## As8Mg3Sn3Tl2 (P-42m)
r2SCAN+rVV10 results
cell volume V: 1796 Å³
number of formula units Z: 4
volume per atom: 28.07 Å³

## TaVZr2 (R-3m)
SevenNet-l3i5 (machine-learned potential) results
remark: not the ground state
cell volume (hexagonal axes): 234.2 Å³
number of atoms in the cell: 12

## S4Se4TaW3 (P3m1)
PBE+D3(BJ) results
volume of the unit cell (Z = 1): 227.3 Å³

## Ag2BrF3Pd (Amm2)
PBEsol results
conventional cell volume: 242.5 Å³
number of formula units Z: 2

## K3Cd2Cl7 (I4/mmm)
r2SCAN+rVV10 results
unit-cell volume: 679.9 Å³
number of formula units Z: 2
volume per atom: 28.33 Å³

## Al3PdTi2 (R-3m)
r2SCAN-L results
unit cell volume (hexagonal axes, 18 atoms): 284.6 Å³
volume per atom: 15.81 Å³

## AsO5Sb (P212121)
r2SCAN+rVV10 results
unit cell volume (Z = 4): 392.0 Å³

## GeNb (Fm-3m)
PBEsol results
unit cell volume: 140.4 Å³
number of formula units Z: 4
volume per atom: 17.55 Å³

## K2S6TaZr (Fm-3m)
r2SCAN results
unit cell volume (Z = 4): 962.6 Å³

## Al4Co3Pt (Im-3m)
OFR2 results
cell volume: 194.3 Å³
number of formula units Z: 2

## CaCu5Sb (P4/nmm)
r2SCAN results
unit cell volume: 227.1 Å³
number of formula units Z: 2

## NaCl-type SnTe
rev-vdW-DF2 results
cell volume: 258.4 Å³
number of formula units Z: 4

## CGeSi2 (P-4m2)
PET-MAD-S 1.6 (machine-learned potential) results
unit-cell volume: 59.82 Å³
number of formula units Z: 1

## AlLaMgS4 (Ama2)
r2SCAN results
volume of the conventional unit cell (28 atoms): 642.6 Å³

## BiLaNa2S4 (P2/m)
PET-OMat-S (machine-learned potential) results
cell volume V: 201.0 Å³
number of atoms in the cell: 8

## H2KLiPd (I4mm)
PET-OMAD-S (machine-learned potential) results
unit cell volume: 155.3 Å³
number of formula units Z: 2
volume per atom: 15.53 Å³

## I3Zr (Pmmn)
rev-vdW-DF2 results
volume of the unit cell (16 atoms): 595.8 Å³

## half-Heusler CoSbTi
AM05 results
unit cell volume (12 atoms): 196.7 Å³
volume per atom: 16.39 Å³

## TcIn14Al16SnSb32 (P-42m)
r2SCAN+rVV10 results
unit cell volume: 2020 Å³
number of atoms in the cell: 64

## CaAgBi (P63mc)
GAM results
remark: doubtful: it relaxed to a cell whose proportions differ from the given one's by over 8%
unit-cell volume (Z = 2): 174.1 Å³

## NbPd6Cu (Amm2)
PET-OMAD-S (machine-learned potential) results
unit cell volume (Z = 6): 692.4 Å³
volume per atom: 14.43 Å³

## LaGdGa2Al6 (Amm2)
PBEsol results
volume of the unit cell: 394.7 Å³
number of atoms in the cell: 20
volume per atom: 19.73 Å³

## MgS2Zn (P3m1)
HSEsol results
conventional cell volume: 83.05 Å³
number of formula units Z: 1
volume per atom: 20.76 Å³

## MoNZr (P-62m)
r2SCAN results
unit cell volume: 117.1 Å³
number of atoms in the cell: 9
volume per atom: 13.01 Å³

## Zr2CoSb2 (F-43m)
r2SCAN results
volume of the conventional unit cell (Z = 16): 1715 Å³

## Ni3Rh3Ti2 (R-3m)
r2SCAN results
volume of the conventional unit cell (hexagonal axes, Z = 3): 308.5 Å³
volume per atom: 12.85 Å³

## CaPaSb2 (R-3m)
r2SCAN results
conventional cell volume (hexagonal axes, 12 atoms): 386.6 Å³

## NbRh5Zn2 (I4/mmm)
r2SCAN results
volume of the conventional unit cell: 222.7 Å³
number of formula units Z: 2

## Pt2S3 (Pmmn)
r2SCAN+rVV10 results
cell volume: 215.0 Å³
number of atoms in the cell: 10

## Hg2HPO4 (C2)
vdW-DF3-opt2 results
unit-cell volume: 247.2 Å³
number of atoms in the cell: 16

## B4LuSc (Pmmm)
PBEsol results
unit cell volume (Z = 1): 62.14 Å³

## Si4Se5S (C2/m)
PBEsol results
unit cell volume: 398.2 Å³
number of formula units Z: 2